| Formula | Symmetry | Case | Theory | Remark | Result |
|---|---|---|---|---|---|
| diamond cubic Si | Fd-3m | Se on Si's site next to Zn on Si's site | HSE | at or just beyond a band edge in HSE06 | E(0/−) - E_VBM 1.23 eV; E_CBM - E(0/−) -0.09 eV |
| orthorhombic MgSn2O3 | Pnma, no. 62 | oxygen vacancy, site 4c at 0.09 0.25 0.05 | DD-RSH-CAM | further charges may be stable | E(2+/+) - E_VBM 0.58 eV; E_CBM - E(2+/+) 1.31 eV; E(+/0) - E_VBM 0.88 eV; E_CBM - E(+/0) 1.01 eV |
| monoclinic SI2O6 | C2/c, no. 15 | substitutional carbon on the oxygen site, site 8f at 0.02 0.36 0.15 | HSE | further charges may be stable | E(0/−) - E_VBM 1.44 eV; E_CBM - E(0/−) 1.64 eV; E(−/2−) - E_VBM 2.03 eV; E_CBM - E(−/2−) 1.05 eV |
| monoclinic Ge(TeO3)2 | P2_1/c, no. 14 | germanium self-interstitial | DD-RSH-CAM | further charges may be stable | E(4+/2+) - E_VBM 1.66 eV; E_CBM - E(4+/2+) 5.16 eV; E(2+/+) - E_VBM 3.46 eV; E_CBM - E(2+/+) 3.36 eV; E(+/0) - E_VBM 3.69 eV; E_CBM - E(+/0) 3.14 eV |
| orthorhombic MgSiAsP | I2_12_12_1, no. 24 | substitutional thulium on the magnesium site | r2SCAN with HSE06 band edges | 4f levels left out | E(+/0) - E_VBM 1.85 eV; E_CBM - E(+/0) 0.04 eV |
| rhombohedral ZnInGaO4 | R3m, no. 160 | substitutional potassium on the indium site | DD-RSH-CAM | further charges may be stable | E(−/2−) - E_VBM 2.40 eV; E_CBM - E(−/2−) 2.07 eV |
| trigonal CaCu2S2 | P-3m1, no. 164 | hydrogen at an interstitial site | r2SCAN with HSE06 band edges | - | E(+/0) - E_VBM 0.95 eV; E_CBM - E(+/0) 1.47 eV; E(0/−) - E_VBM 1.19 eV; E_CBM - E(0/−) 1.23 eV |
| orthorhombic KCuZrSe3 | Cmcm, no. 63 | substitutional barium on the potassium site | HSE | further charges may be stable | E(+/0) - E_VBM 1.01 eV; E_CBM - E(+/0) 0.00 eV |
| pyrochlore Sc2Si2O7 | Fd-3m, no. 227 | silicon self-interstitial | HSE | further charges may be stable | E(4+/2+) - E_VBM 3.84 eV; E_CBM - E(4+/2+) 1.83 eV; E(2+/0) - E_VBM 5.00 eV; E_CBM - E(2+/0) 0.67 eV |
| α-quartz SiO2 | - | oxygen self-interstitial neighboring substitutional zirconium on the silicon site | HSE | - | E(2+/+) - E_VBM 0.91 eV; E_CBM - E(2+/+) 6.87 eV; E(+/0) - E_VBM 1.59 eV; E_CBM - E(+/0) 6.19 eV; E(0/−) - E_VBM 3.69 eV; E_CBM - E(0/−) 4.09 eV |
| KBePO4 | Pna21 | interstitial H | DD-RSH-CAM | - | E(+/−) - E_VBM 6.32 eV; E_CBM - E(+/−) 3.81 eV |
| AgMg2InSe4 | Cm | Zn on In's site | HSE | further charges may be stable | E(0/−) - E_VBM 0.41 eV; E_CBM - E(0/−) 0.75 eV |
| HfS2 | Fd-3m | Fe on Hf's site | r2SCAN with HSE06 band edges | further charges may be stable | E(3+/+) - E_VBM 0.10 eV; E_CBM - E(3+/+) 1.33 eV; E(+/0) - E_VBM 0.44 eV; E_CBM - E(+/0) 0.99 eV; E(0/−) - E_VBM 0.56 eV; E_CBM - E(0/−) 0.87 eV |
| SrCa3Ge2 | Pmc21 | interstitial Sr | r2SCAN with HSE06 band edges | further charges may be stable | E(2+/+) - E_VBM 0.79 eV; E_CBM - E(2+/+) 0.02 eV; E(+/0) - E_VBM 0.81 eV; E_CBM - E(+/0) 0.01 eV |
| orthorhombic UO2Cl2 | Pnma, no. 62 | substitutional vanadium on the uranium site | r2SCAN with HSE06 band edges | - | E(+/0) - E_VBM 1.38 eV; E_CBM - E(+/0) 2.06 eV; E(0/−) - E_VBM 1.59 eV; E_CBM - E(0/−) 1.84 eV |
| orthorhombic CdBe2Se3 | Fdd2, no. 43 | substitutional fluorine on the selenium site, site 16b at 0.03 0.42 0.62 | HSE | further charges may be stable | E(+/−) - E_VBM 1.89 eV; E_CBM - E(+/−) 1.45 eV |
| monoclinic Bi2Te3 | C2/m, no. 12 | hydrogen at an interstitial site | HSE | - | E(+/0) - E_VBM 0.54 eV; E_CBM - E(+/0) 0.00 eV |
| monoclinic ZrO2 | P2_1/c, no. 14 | substitutional chlorine on the oxygen site | HSE | - | E(+/0) - E_VBM 4.86 eV; E_CBM - E(+/0) 0.35 eV; E(0/−) - E_VBM 5.10 eV; E_CBM - E(0/−) 0.11 eV |
| monoclinic YScSe3 | C2/m, no. 12 | substitutional magnesium on the yttrium site | DD-RSH-CAM | further charges may be stable | E(0/−) - E_VBM 0.06 eV; E_CBM - E(0/−) 1.64 eV |
| Ca2PdO4 | Pbam | Cl on O's site, site 4g at 0.21 0.05 0 | DD-RSH-CAM | - | E(+/0) - E_VBM 1.82 eV; E_CBM - E(+/0) 1.70 eV |
| cubic Ga8As7P | F-43m, no. 216 | substitutional oxygen on the arsenic site, site 4a at 0 0 0 | HSE | - | E(+/0) - E_VBM 0.96 eV; E_CBM - E(+/0) 0.53 eV; E(0/−) - E_VBM 1.26 eV; E_CBM - E(0/−) 0.23 eV |
| PtF4 | Fdd2 | interstitial H | r2SCAN with HSE06 band edges | - | E(+/0) - E_VBM 1.69 eV; E_CBM - E(+/0) 1.74 eV |
| monoclinic BaGa2As2 | P2_1/c, no. 14 | substitutional tellurium on the arsenic site, site 4e at 0.24 0.68 0.05 | HSE | further charges may be stable | E(+/−) - E_VBM 1.60 eV; E_CBM - E(+/−) 0.13 eV |
| monoclinic Ta2O5 | Cm, no. 8 | substitutional sulfur on the oxygen site, site 2a at 0.59 0 0.37 | r2SCAN with HSE06 band edges | further charges may be stable | E(4+/0) - E_VBM 2.14 eV; E_CBM - E(4+/0) 2.50 eV |